DFT results

- CrSnSe<sub>3</sub> (space group P2<sub>1</sub>/m), (0 0 1)-oriented surface, Se-terminated, with Se and Sn beneath: r²SCAN+rVV10 E<sub>cleav</sub> 19.7 meV/Å^2, tensile surface stress τ averaged over in-plane directions 0.1 N/m
- LaCuIn<sub>6</sub> (space group P4/mmm): DFT (r2SCAN) modulus of the copper nuclear quadrupole coupling e²Qq/h 4.61 MHz, highest nuclear quadrupole resonance frequency of copper 2.31 MHz
- Cs2NaYH6 (space group Fm-3m): PBE0 mean atomic volume 20 Å3/atom
- CsBa<sub>2</sub>SnS<sub>4</sub>Cl (space group I4/mcm): r²SCAN+rVV10 electron band mass 0.70 m₀
- TiMnSi (space group Pnma), double counting: fixed, bands: pbesol, kelvin: 600: PBEsol+DMFT at 600 K with a fixed double counting, paramagnetic calculated paramagnetic-phase band gap from dynamical mean-field theory 0.0 eV, local magnetic moment at long times in dynamical mean-field theory 1.69 μ_B, instantaneous local moment (DFT+DMFT) 2.51 μ_B
- C<sub>5</sub>H<sub>8</sub>AgBrN<sub>2</sub> (space group C2/m): r²SCAN+rVV10 shifted to the HSE06 gap b-axis refractive index at 589 nm 1.81, refractive index n along [100] at λ = 589 nm 1.88, refractive index along c* at a wavelength of 589 nm 1.92
- sulvanite-type Cu<sub>3</sub>NbTe<sub>4</sub>, (1 1 0)-oriented surface, terminated by half a plane of Cu<sub>2</sub>Te<sub>2</sub>, with CuNbTe<sub>2</sub> beneath: r²SCAN+rVV10 Δz of surface Cu (positive away from the slab center) -0.37 Å, Δz of surface Te (positive away from the slab center) 0.03 Å
- Cs4Au7Sn2 (space group R-3m): DFT (r2SCAN) single-crystal elastic constant C11 58.5 GPa, single-crystal elastic constant C12 31.0 GPa, single-crystal elastic constant C13 26.8 GPa, single-crystal elastic constant C33 64.1 GPa, single-crystal elastic constant C44 13.7 GPa, single-crystal elastic constant C14 -5.3 GPa
- Cs<sub>3</sub>NpO<sub>2</sub>Cl<sub>4</sub> (space group C2/c): r²SCAN+rVV10 shear modulus G 7.9 GPa, Young modulus 20.8 GPa, Poisson coefficient 0.32, density ρ 4.29 g/cc, inverse volume compressibility 18.7 GPa, universal anisotropy factor A<sub>U</sub> 1.2
- IrNi3B2 (space group C2/m), (001) surface, 12.0 Å film: hybrid DFT (HSE06) (remark: doubtful: it includes the strain energy of another functional's geometry) surface formation energy 2.0 J/m2
- AlInSe<sub>2</sub> (space group P4/mmm): r²SCAN+SOC mean density of states in a window of roughly ±0.4 eV centred on E<sub>F</sub> 0.426 states/eV per atom, enthalpy of mixing ΔH<sub>mix</sub> from the Fm-3m end members InSe and AlSe 51.48 meV atom⁻¹
- C<sub>8</sub>H<sub>7</sub>FO<sub>3</sub> (space group C2): r²SCAN+rVV10 E<sub>form</sub> -0.5 eV per atom
- Ni<sub>12</sub>Pd<sub>2</sub>Si<sub>7</sub> (space group P-6): DFT (r2SCAN) nearest-neighbour Ni–Si distance 2.24 Å, nearest-neighbour Pd–Si distance 2.64 Å
- Ti<sub>3</sub>SnN (space group Cmcm): DFT (r2SCAN) E<sub>form</sub> -1.1 eV per atom
- K2ZrTaN6 (space group Fm-3m): hybrid DFT (HSE06) softest optical mode frequency at q = 0 (negative if unstable) 129.9 cm⁻¹
- infinite-layer LaNiO<sub>2</sub>, under biaxial strain of -2% in the (100) plane: hybrid DFT (HSE06) (remark: doubtful) ΔE vs. the undeformed cell 10.25 meV atom⁻¹, average in-plane normal stress (+ tensile, − compressive) -6.497 GPa
- V<sub>2</sub>NiRh<sub>5</sub> (space group I4/mmm), neutral rhodium monovacancy (v<sub>Rh</sub>), 2b lattice site, (x, y, z) = (0, 0, 0.5), Rh-rich chemical potential limit: DFT (r2SCAN) defect formation energy without geometry optimisation 2.69 eV, net magnetic moment change Δμ 0.1 μ_B
- MgCd<sub>4</sub>O<sub>5</sub> (space group I4/m), hole carriers: r²SCAN+SOC (remark: The undoped crystal's own electrons and holes change the coefficient by 10 μV/K or more up to 10¹⁹ per cm³ at 600 K and up to 10²⁰ at 900 K, and the second set's often at heavier doping and lower temperature too. Those values, of which some even have their sign reversed, hang on the gap, and on giving electrons and holes the same relaxation time. r2SCAN usually makes a gap too narrow. HSE06 gives these bands a gap of 1.33 eV) highest power factor normalised by the relaxation time at 300 K 45 ×10¹⁰ W/(m K² s), highest power factor normalised by the relaxation time at 600 K 80 ×10¹⁰ W/(m K² s), highest power factor normalised by the relaxation time at 900 K 98 ×10¹⁰ W/(m K² s)
- Pb<sub>4</sub>MgSe<sub>5</sub> (space group R-3m): r²SCAN shifted to the HSE06 gap+SOC RI (long-wavelength limit) 4.18, ε<sub>∞</sub> 17.5, index of refraction at 589 nm 4.99, long-wavelength Δn 0.109, optical anisotropy Δn (589 nm) 0.486, optical absorption edge at 1 μm⁻¹ (direct transitions only) 0.67 eV
- P-4m2 AlInP2(001) [zincblende (100)] on P42/nmc HfO2(001): r²SCAN+rVV10 work of separation per unit area 0.50 J/m2, shortest interatomic distance across the interface 2.25 Å, interfacial dipole 0.05 eV
- Ba2FeAuN (space group P4/mmm): hybrid DFT (HSE06) E<sub>form</sub> -0.5 eV per atom
- Ag<sub>2</sub>PdF<sub>4</sub> (space group I4/mmm): DFT (r2SCAN) average Bader charge of Ag 0.79 e, average Bader charge of Pd 1.07 e, average Bader charge of F -0.66 e
- Rh3Ir2Pt3 (space group Immm): DFT (r2SCAN) mean atomic volume 14 Å3/atom
- Ga<sub>7</sub>AlP<sub>8</sub> (space group F-43m), gallium-on-aluminum antisite defect (Ga<sub>Al</sub>), under the most favorable growth conditions for the defect: r²SCAN with HSE06 band edges formation energy ΔE<sub>f</sub> with the Fermi level at the center of the bandgap -0.01 eV